First-principles data

Bi₂TiO₅ (#36); harmonic phonons in HSE06 (as a correction to r²SCAN's); harmonic vibrational specific heat C_v at T = 298 K calculated with HSE06: 160.0 J/(mol K); HSE06 ratio of the top to the bottom of the first phonon gap (1 if gapless): 1.12; highest Γ-point phonon frequency without LO-TO splitting (HSE06): 907 cm-1; minimum phonon frequency ω_min from the HSE06 hybrid functional (negative if imaginary, otherwise 0): 0 cm-1; minimum Γ-point optical mode frequency with the HSE06 hybrid functional (imaginary modes negative): 52 cm-1; average phonon frequency (HSE06): 310 cm-1
B20 RuGe; HSE06, harmonic, at constant volume; harmonic vibrational specific heat C_v at T = 298 K calculated with HSE06: 45.6 J/(mol K)
Cu₂ZnGeTe₃S (#8); HSE06, harmonic, at constant volume; harmonic vibrational specific heat C_v at T = 298 K calculated with HSE06: 189.6 J/(mol K)
Mg₂MnWO₆ (#146); harmonic phonons in HSE06 (as a correction to r²SCAN's, with PBEsol+U's Born charges); harmonic vibrational specific heat C_v at T = 298 K calculated with HSE06: 187 J/(mol K); HSE06 ratio of the top to the bottom of the first phonon gap (1 if gapless): 1.07; highest Γ-point phonon frequency without LO-TO splitting (HSE06): 819 cm-1; minimum phonon frequency ω_min from the HSE06 hybrid functional (negative if imaginary, otherwise 0): 0 cm-1; minimum Γ-point optical mode frequency with the HSE06 hybrid functional (imaginary modes negative): 148 cm-1; average phonon frequency (HSE06): 376 cm-1